First-principles data

When LaReH<sub>9</sub> (P-6m2, hexagonal) (element: H) is calculated with r2SCAN, harmonic, the root-mean-square displacement of H along one axis at 298 K by r2SCAN is 0.160 Å.